Simulation summary

1. Ca2HfZrAs4 [P2/m]: DFT (r2SCAN) states at the Fermi level per eV per atom of its element (Ca 3d) 0.075, states at the Fermi level per eV per atom of its element (Hf 5d) 0.15, states at the Fermi level per eV per atom of its element (Zr 4d) 0.21, states at the Fermi level per eV per atom of its element (As 4s) 0.001, states at the Fermi level per eV per atom of its element (As 4p) 0.096
2. VNi [P2_1/m]: hybrid DFT (HSE06) theoretical band gap 0.00 eV
3. YZrMo4 [F-43m]: DFT (r2SCAN) reflectance (450 nm) 64 %, reflectance (550 nm) 69 %, reflectance (633 nm) 65 %, reflectance (650 nm) 65 %
4. Ba3In2TeO9 [P-3m1]: DFT (r2SCAN) hole mass (in the ab plane) 2.1 m_e